Simulation summary

- HgCd4S5 (R3m): HSE06+D3 volume of the unit cell (hexagonal axes) 737.4 Å³, number of formula units Z 3, volume per atom 24.58 Å³
- TlGaSeTe (R3m): HSE06+D3(BJ) unit cell volume (hexagonal axes) 690.5 Å³, number of formula units Z 6, volume per atom 28.77 Å³
- Hg4Po3Te (Pm-3m): DFT-r2SCAN conventional cell volume (Z = 1) 239.6 Å³
- YScAl4 (Pmma): DFT-PBEsol volume of the unit cell 226.1 Å³, number of formula units Z 2
- Ga2AlNAs2 (I-4m2): PBEsol+D3(BJ) unit cell volume (12 atoms) 218.1 Å³
- B2 MnNi (Pm-3m): DFT-PBEsol unit-cell volume 23.64 Å³, number of formula units Z 1, volume per atom 11.82 Å³
- YAuTe2 (Cm): r²SCAN+rVV10 unit-cell volume (Z = 4) 463.5 Å³
- Ba2FeAl3O8 (P3): r²SCAN+U cell volume V 214.2 Å³, number of atoms in the cell 14, volume per atom 15.30 Å³
- HgMnTe2 (Pmmm): PET-OMat-S (machine-learned potential) unit-cell volume (4 atoms) 108.2 Å³, volume per atom 27.04 Å³
- La2Rh2I (P63/mmc): r²SCAN+rVV10 unit-cell volume 280.8 Å³, number of formula units Z 2
- HfTi2InB (P4/mmm): DFT-PBEsol volume of the conventional unit cell 84.12 Å³, number of atoms in the cell 5
- Sc2BiSbSe6 (Cm): r²SCAN+D3(BJ) unit cell volume (Z = 2) 517.3 Å³
- Sc2GeTe4 (C2/m): DFT-HSE06 cell volume (Z = 2) 416.9 Å³
- H2InI3Br2 (P1): rVV10 volume of the conventional unit cell 260.2 Å³, number of atoms in the cell 8, volume per atom 32.53 Å³
- glaserite-type Rb3YV2O8: DFT-r2SCAN unit cell volume (Z = 1) 244.6 Å³
- Ba2NiMnO6 (R-3m): DFT-r2SCAN unit-cell volume (hexagonal axes, Z = 6) 758.4 Å³
- TaAs (I41md): PET-OMAD-S (machine-learned potential) volume of the unit cell (Z = 4) 136.6 Å³, volume per atom 17.08 Å³
- Ni3Sn-type Sc3In: r²SCAN+rVV10 unit cell volume (Z = 2) 183.1 Å³
- HfThSi2O8 (I-4m2): LAK unit cell volume 293.5 Å³, number of atoms in the cell 24
- Sr5Ca3Ru2N8 (P1): DFT-r2SCAN unit cell volume (18 atoms) 303.6 Å³
- BaPtIrGe2 (I-4m2): r²SCAN+SOC volume of the unit cell 219.5 Å³, number of formula units Z 2
- NbWO5 (I4mm): PET-OMat-S (machine-learned potential) unit cell volume (14 atoms) 269.9 Å³
- Ca4RhSn3 (Pmm2): DFT-r2SCAN volume of the unit cell 230.5 Å³, number of formula units Z 1
- LiSi2P5 (C2/m): r²SCAN+rVV10 volume of the conventional unit cell (32 atoms) 649.3 Å³